[r2SCAN+rVV10] Ca2 Mg1 Sb2 (Cmc21, orthorhombic): field gradient Vzz (Mg) = 0.90 ×10²¹ V/m², field gradient's asymmetry (Mg) = 0.69, quadrupole coupling size (Mg) = 4.35 MHz, highest NQR line (Mg) = 1.21 MHz
[r2SCAN+U+rVV10] Ag1 Br6 Cs2 V1 (Fm-3m, cubic): field gradient Vzz (Cs) = 0.42 ×10²¹ V/m², field gradient's asymmetry (Cs) = 0.00, quadrupole coupling size (Cs) = 0.035 MHz, highest NQR line (Cs) = 0.008 MHz, field gradient Vzz (Ag) = 0.078 ×10²¹ V/m², field gradient's asymmetry (Ag) = 0.13
[r²SCAN] Cr2 Pd1 Rh6 (C2/m, monoclinic): field gradient Vzz (Cr) = -0.51 ×10²¹ V/m², field gradient's asymmetry (Cr) = 0.11, quadrupole coupling size (Cr) = 1.84 MHz, highest NQR line (Cr) = 0.920 MHz, field gradient Vzz (Pd) = -3.62 ×10²¹ V/m², field gradient's asymmetry (Pd) = 0.51
[r²SCAN] Ag1 Mn1 Pd3 (P21/m, monoclinic): field gradient Vzz (Mn) = 0.75 ×10²¹ V/m², field gradient's asymmetry (Mn) = 0.36, quadrupole coupling size (Mn) = 5.98 MHz, highest NQR line (Mn) = 1.75 MHz, field gradient Vzz (Ag) = 2.08 ×10²¹ V/m², field gradient's asymmetry (Ag) = 0.20
[r²SCAN] HfTi2InB (P4/mmm): field gradient Vzz (Hf) = -54.8 ×10²¹ V/m², field gradient's asymmetry (Hf) = 0.01, quadrupole coupling size (Hf) = 4467 MHz, highest NQR line (Hf) = 957 MHz, field gradient Vzz (Ti) = -12.7 ×10²¹ V/m², field gradient's asymmetry (Ti) = 0.03
[r²SCAN] Sr3TbRhO6 (R-3c): field gradient Vzz (O) = 8.11 ×10²¹ V/m², field gradient's asymmetry (O) = 0.18, quadrupole coupling size (O) = 5.02 MHz, highest NQR line (O) = 1.50 MHz
[r²SCAN] Co1 Nb3 S6 (P6322, hexagonal): field gradient Vzz (Co) = 4.93 ×10²¹ V/m², field gradient's asymmetry (Co) = 0.05, quadrupole coupling size (Co) = 50.0 MHz, highest NQR line (Co) = 10.7 MHz, field gradient Vzz (S) = 3.34 ×10²¹ V/m², field gradient's asymmetry (S) = 0.46
[r²SCAN] As4 Hf1 Pd4 Ti1 Zr1 (Pm, monoclinic): field gradient Vzz (Hf) = -8.34 ×10²¹ V/m², field gradient's asymmetry (Hf) = 0.05, quadrupole coupling size (Hf) = 680 MHz, highest NQR line (Hf) = 146 MHz, field gradient Vzz (Zr) = -3.03 ×10²¹ V/m², field gradient's asymmetry (Zr) = 0.02
[r²SCAN] Ag1 Cu2 Ge1 Se4 (I-42m, tetragonal): field gradient Vzz (Ge) = -0.69 ×10²¹ V/m², field gradient's asymmetry (Ge) = 0.00, quadrupole coupling size (Ge) = 3.26 MHz, highest NQR line (Ge) = 0.544 MHz, field gradient Vzz (Se) = 27.5 ×10²¹ V/m², field gradient's asymmetry (Se) = 0.05
[r2SCAN+rVV10] C16H16BrNO5 (P21): field gradient Vzz (N) = 9.76 ×10²¹ V/m², field gradient's asymmetry (N) = 0.83, quadrupole coupling size (N) = 4.82 MHz, highest NQR line (N) = 4.62 MHz, field gradient Vzz (Br) = 71.9 ×10²¹ V/m², field gradient's asymmetry (Br) = 0.09
[r²SCAN] C2 Sc3 Zn1 (P63/mmc, hexagonal): field gradient Vzz (Zn) = 2.06 ×10²¹ V/m², field gradient's asymmetry (Zn) = 0.00, quadrupole coupling size (Zn) = 6.07 MHz, highest NQR line (Zn) = 1.82 MHz, field gradient Vzz (C) = 1.03 ×10²¹ V/m², field gradient's asymmetry (C) = 0.00
[r²SCAN] Ni9 Si2 Ti1 (P4/mmm, tetragonal): field gradient Vzz (Ti) = 1.06 ×10²¹ V/m², field gradient's asymmetry (Ti) = 0.00, quadrupole coupling size (Ti) = 6.33 MHz, highest NQR line (Ti) = 1.36 MHz, field gradient Vzz (Si) = 0.05 ×10²¹ V/m², field gradient's asymmetry (Si) = 0.00
[r²SCAN] Ca2LaTaN4 (Pmn21): field gradient Vzz (Ca) = -2.07 ×10²¹ V/m², field gradient's asymmetry (Ca) = 0.69, quadrupole coupling size (Ca) = 2.04 MHz, highest NQR line (Ca) = 0.415 MHz, field gradient Vzz (La) = -5.96 ×10²¹ V/m², field gradient's asymmetry (La) = 0.30
[r²SCAN] YPt2Si2 (I4/mmm): field gradient Vzz (Y) = -1.23 ×10²¹ V/m², field gradient's asymmetry (Y) = 0.00, field gradient's asymmetry (Si) = 0.00
[r2SCAN+U] Cs2 K1 O14 Si4 U2 (P2/m, monoclinic): field gradient Vzz (Cs) = -3.75 ×10²¹ V/m², field gradient's asymmetry (Cs) = 0.25, quadrupole coupling size (Cs) = 0.311 MHz, highest NQR line (Cs) = 0.066 MHz, field gradient Vzz (K) = 1.33 ×10²¹ V/m², field gradient's asymmetry (K) = 0.04
[r²SCAN] Ti5VRh6 (Immm): field gradient Vzz (V) = -2.90 ×10²¹ V/m², field gradient's asymmetry (V) = 0.06, quadrupole coupling size (V) = 3.65 MHz, highest NQR line (V) = 0.782 MHz
[r²SCAN] Mo5 Sc1 (Cmmm, orthorhombic): field gradient Vzz (Sc) = 1.11 ×10²¹ V/m², field gradient's asymmetry (Sc) = 0.45, quadrupole coupling size (Sc) = 5.91 MHz, highest NQR line (Sc) = 1.24 MHz
[r²SCAN] Ca1 Sc1 Y2 (P4/mmm, tetragonal): field gradient Vzz (Sc) = 2.62 ×10²¹ V/m², field gradient's asymmetry (Sc) = 0.00, quadrupole coupling size (Sc) = 14.0 MHz, highest NQR line (Sc) = 2.99 MHz
[r2SCAN+rVV10] Bi2 O3 (Pbcn, orthorhombic): field gradient Vzz (Bi) = -48.8 ×10²¹ V/m², field gradient's asymmetry (Bi) = 0.08, quadrupole coupling size (Bi) = 498 MHz, highest NQR line (Bi) = 82.9 MHz
[r²SCAN] Cu6Zn3Ga2 (C2/m): field gradient Vzz (Ga) = 7.47 ×10²¹ V/m², field gradient's asymmetry (Ga) = 0.56, quadrupole coupling size (Ga) = 30.9 MHz, highest NQR line (Ga) = 16.2 MHz
[r²SCAN] Y4ScS5 (I4/mmm): field gradient Vzz (Sc) = -1.59 ×10²¹ V/m², field gradient's asymmetry (Sc) = 0.00, quadrupole coupling size (Sc) = 8.44 MHz, highest NQR line (Sc) = 1.81 MHz
[r2SCAN+U] Cs1 F4 Ti1 (P4/nmm, tetragonal): field gradient Vzz (Ti) = 2.29 ×10²¹ V/m², field gradient's asymmetry (Ti) = 0.03, quadrupole coupling size (Ti) = 13.7 MHz, highest NQR line (Ti) = 2.93 MHz
[r²SCAN] Cu4 Sc2 Zn3 (C2/m, monoclinic): field gradient Vzz (Sc) = 0.72 ×10²¹ V/m², field gradient's asymmetry (Sc) = 0.29, quadrupole coupling size (Sc) = 3.80 MHz, highest NQR line (Sc) = 0.808 MHz
[r²SCAN] Li1 N1 (Immm, orthorhombic): field gradient Vzz (N) = -1.42 ×10²¹ V/m², field gradient's asymmetry (N) = 0.14, quadrupole coupling size (N) = 0.703 MHz, highest NQR line (N) = 0.551 MHz
[r²SCAN] La1 Sc4 Zn5 (P4/mmm, tetragonal): field gradient Vzz (La) = -18.7 ×10²¹ V/m², field gradient's asymmetry (La) = 0.00, quadrupole coupling size (La) = 93.2 MHz, highest NQR line (La) = 20.0 MHz
[r²SCAN] Au1 O8 P2 Ru1 (P-1, triclinic): field gradient Vzz (Ru) = 14.7 ×10²¹ V/m², field gradient's asymmetry (Ru) = 0.86, quadrupole coupling size (Ru) = 163 MHz, highest NQR line (Ru) = 44.2 MHz, field gradient Vzz (P) = -2.50 ×10²¹ V/m², field gradient's asymmetry (P) = 0.60
[r2SCAN+rVV10] Ac1 Ce2 Rb3 Se6 (C2/m, monoclinic): field gradient Vzz (Ac) = 13.2 ×10²¹ V/m², field gradient's asymmetry (Ac) = 0.00
[r²SCAN] Ca2Au5Ga2 (P4/mmm): field gradient Vzz (Ga) = 0.85 ×10²¹ V/m², field gradient's asymmetry (Ga) = 0.00, quadrupole coupling size (Ga) = 3.52 MHz, highest NQR line (Ga) = 1.76 MHz
[r²SCAN] B6 Ge2 O16 Ra3 (P-1, triclinic): field gradient Vzz (Ge) = -3.58 ×10²¹ V/m², field gradient's asymmetry (Ge) = 0.47, quadrupole coupling size (Ge) = 17.0 MHz, highest NQR line (Ge) = 2.78 MHz
[r²SCAN] YScGa4 (Immm): field gradient Vzz (Ga) = 1.88 ×10²¹ V/m², field gradient's asymmetry (Ga) = 0.29, quadrupole coupling size (Ga) = 7.76 MHz, highest NQR line (Ga) = 3.93 MHz
[r2SCAN+U] steedeite (NaMn2H2Si3BO11): field gradient Vzz (Na) = -1.12 ×10²¹ V/m², field gradient's asymmetry (Na) = 0.77, quadrupole coupling size (Na) = 2.82 MHz, highest NQR line (Na) = 1.55 MHz, field gradient Vzz (B) = -0.133 ×10²¹ V/m², field gradient's asymmetry (B) = 0.39
[r2SCAN+rVV10] WO2IBr (Cc): field gradient Vzz (Br) = 28.1 ×10²¹ V/m², field gradient's asymmetry (Br) = 0.01, quadrupole coupling size (Br) = 210 MHz, highest NQR line (Br) = 105 MHz